{"compound": "potassium manganate(VII) (KMnO4)", "space_group": "Pnma", "method": "r²SCAN", "VB1–VB2 splitting [eV]": 0.00}
{"compound": "C7H3KN2O6", "space_group": "C2/c", "method": "r²SCAN+rVV10", "VB1–VB2 splitting [eV]": 0.00}
{"compound": "WMo3Te2Se6", "space_group": "P3m1", "method": "r²SCAN+rVV10", "VB1–VB2 splitting [eV]": 1.09}
{"compound": "La6Ga11NbO28", "space_group": "C2", "method": "r²SCAN", "VB1–VB2 splitting [eV]": 0.00}
{"compound": "cesium hexachloroselenate(IV) (Cs2SeCl6)", "space_group": "Fm-3m", "method": "r²SCAN+rVV10", "VB1–VB2 splitting [eV]": 0.32}
{"compound": "Ba6AuP3", "space_group": "P21/m", "method": "r²SCAN+rVV10", "VB1–VB2 splitting [eV]": 0.01}
{"compound": "cubic trizinc dinitride", "method": "r²SCAN", "VB1–VB2 splitting [eV]": 0.00}
{"compound": "BaTaNbS6", "space_group": "P3", "method": "r²SCAN+rVV10", "VB1–VB2 splitting [eV]": 0.00}
{"compound": "Tl2GeIBr3", "space_group": "I4mm", "method": "r²SCAN+rVV10", "VB1–VB2 splitting [eV]": 1.86}
{"compound": "Ba3La2(CO3)5F2", "space_group": "C2/m", "method": "r²SCAN", "VB1–VB2 splitting [eV]": 0.07}
{"compound": "CaBi2F8", "space_group": "C2/m", "method": "r²SCAN", "VB1–VB2 splitting [eV]": 0.24}
{"compound": "Mg2Nb2O7", "space_group": "C2/m", "method": "r²SCAN", "VB1–VB2 splitting [eV]": 0.35}
{"compound": "CsRbV2O6", "space_group": "C2/c", "method": "r²SCAN", "VB1–VB2 splitting [eV]": 0.00}
{"compound": "KBi", "space_group": "P21/c", "method": "r²SCAN+rVV10", "VB1–VB2 splitting [eV]": 0.00}
{"compound": "Sr2IrNbO6", "space_group": "Fm-3m", "method": "r²SCAN", "VB1–VB2 splitting [eV]": 0.00}
{"compound": "CaSnS3", "space_group": "Pnma", "method": "r²SCAN", "VB1–VB2 splitting [eV]": 0.00}
{"compound": "CsKSn2Sb2", "space_group": "P3m1", "method": "r²SCAN+rVV10", "VB1–VB2 splitting [eV]": 0.70}
{"compound": "Fr2SiCl6", "space_group": "Fm-3m", "method": "r²SCAN+rVV10", "VB1–VB2 splitting [eV]": 0.00}
{"compound": "CH3LaO7S", "space_group": "P43", "method": "r²SCAN+rVV10", "VB1–VB2 splitting [eV]": 0.02}
{"compound": "K2CaMgF6", "space_group": "P4/mmm", "method": "r²SCAN", "VB1–VB2 splitting [eV]": 0.00}
{"compound": "Tl3AcAs2O6", "space_group": "P-3m1", "method": "r²SCAN", "VB1–VB2 splitting [eV]": 0.08}
{"compound": "ErAcO3", "space_group": "Pnma", "method": "r²SCAN", "VB1–VB2 splitting [eV]": 0.00}
{"compound": "Ag2NbO2(PO4)", "space_group": "C2/m", "method": "r²SCAN", "VB1–VB2 splitting [eV]": 0.01}
{"compound": "Zr2OsPtSb2", "space_group": "I-42d", "method": "r²SCAN", "VB1–VB2 splitting [eV]": 0.00}
{"compound": "Rb3La2NdO6", "space_group": "C2/m", "method": "r²SCAN", "VB1–VB2 splitting [eV]": 0.00}
{"compound": "NdMo2SbO9", "space_group": "C2/c", "method": "r²SCAN", "VB1–VB2 splitting [eV]": 0.00}